Calculated properties

DFT (r2SCAN) predicts that Ge1 S4 Sb2 (I-4m2) has a unit cell volume (Z = 2) of 322.8 Å³. BEEF-vdW gives Cl3 I3 In2 K1 Y1 (P1) a unit cell volume of 418.1 Å³ and a number of formula units Z of 1. DFT-PBEsol gives Ce1 O8 Sn3 (Pm-3m) a unit cell volume of 139.1 Å³ and a number of atoms in the cell of 12. DFT-PBEsol gives CaInCl6 (Fm-3m) a unit cell volume of 1111 Å³, a number of formula units Z of 4 and a volume per atom of 34.73 Å³. DFT (r2SCAN) gives LiGaTeS (Cc) a unit cell volume of 394.6 Å³ and a number of formula units Z of 4. DFT (r2SCAN) predicts that C1 Ge2 Sn1 V2 (I-4m2) has a unit cell volume (12 atoms) of 215.9 Å³. DFT-PBE gives C1 Hf1 N1 Ti1 (P4/mmm) a unit cell volume of 44.33 Å³, a number of atoms in the cell of 4 and a volume per atom of 11.08 Å³. r²SCAN+rVV10 gives Hf1 O2 Se4 W2 (P-3m1) a unit cell volume of 164.9 Å³ and a number of formula units Z of 1. DFT (LDA) predicts that Li2 O6 Ta1 V1 (R3) has a unit cell volume (hexagonal axes) of 287.1 Å³ and a number of atoms in the cell of 30. DFT (LDA) predicts that Ba1 O1 (P6_3mc) has a unit cell volume (Z = 4) of 181.8 Å³. DFT (LDA) predicts that spinel MgGa2O4 (Fd-3m) has a unit cell volume (Z = 8) of 576.1 Å³. DFT (r2SCAN) predicts that Hg3Zn2CdS3Se3 (P31m) has a unit cell volume (12 atoms) of 303.4 Å³. GFN1-xTB (tight binding) gives In8 P7 Sb1 (P-4m2) a unit cell volume of 438.0 Å³, a number of atoms in the cell of 16 and a volume per atom of 27.37 Å³. DFT (LDA) predicts that BAl3Sb4 (R3m) has a unit cell volume (hexagonal axes, Z = 3) of 615.9 Å³ and a volume per atom of 25.66 Å³. DFT (r2SCAN) predicts that YTaB4 (Pbam) has a unit cell volume of 262.6 Å³ and a number of atoms in the cell of 24. DFT-PBEsol predicts that F1 Ga1 Mo1 O4 (P4/nmm) has a unit cell volume (Z = 2) of 183.7 Å³. GAM gives Ge1 Si1 Zr4 (Imma) a unit cell volume (24 atoms) of 465.2 Å³ and a volume per atom of 19.38 Å³. MACE-MPA-0 (machine-learned potential) predicts that Ge3 Ni1 Pt2 Ti3 (Imm2) has a unit cell volume of 309.0 Å³, a number of formula units Z of 2 and a volume per atom of 17.17 Å³. hybrid DFT (HSE06) predicts that LaYO3 (P-6m2) has a unit cell volume (5 atoms) of 102.3 Å³. RPBE gives fluorite-type NiSi2 a unit cell volume (12 atoms) of 164.9 Å³ and a volume per atom of 13.75 Å³. MACE-MPA-0 (machine-learned potential) gives Sr2FeCuO6 (R-3) (remark: doubtful) a unit cell volume (hexagonal axes) of 359.6 Å³ and a number of atoms in the cell of 30. rVV10 predicts that C18H4Cl4P4S4 (P-1) has a unit cell volume of 513.3 Å³ and a number of atoms in the cell of 34. r²SCAN+U predicts that Cd3 Cu1 O4 (P-4m2) has a unit cell volume of 113.8 Å³ and a number of atoms in the cell of 8. SCAN predicts that ScInS2 (P-3m1) has a unit cell volume (4 atoms) of 92.18 Å³. DFT-PBEsol gives Br1 Cl1 H4 O2 Pb1 (Cm) a unit cell volume of 344.1 Å³, a number of formula units Z of 2 and a volume per atom of 19.12 Å³. DFT-PBEsol predicts that Cl1 Mn2 P1 (R-3m) (remark: not the ground state) has a unit cell volume (hexagonal axes) of 186.9 Å³ and a number of formula units Z of 3. rev-vdW-DF2 predicts that Ba1 Pb5 (P6/mmm) has a unit cell volume of 208.2 Å³ and a number of atoms in the cell of 6. PET-OMat-S (machine-learned potential) predicts that Fe1 Mn1 O6 Sb2 (R3) (remark: not the ground state) has a unit cell volume (hexagonal axes) of 407.2 Å³, a number of formula units Z of 3 and a volume per atom of 13.57 Å³. r²SCAN+rVV10 predicts that PbWO4 (I41/amd) has a unit cell volume of 409.7 Å³ and a number of atoms in the cell of 24. r²SCAN+rVV10 gives GeSnO (P3m1) a unit cell volume (3 atoms) of 53.25 Å³. BLYP gives inverse spinel CoGa2O4 (Imma) a unit cell volume (28 atoms) of 305.2 Å³. r²SCAN+rVV10 gives Gd2 Ni2 Sn1 (Immm) a unit cell volume of 199.7 Å³ and a number of atoms in the cell of 10.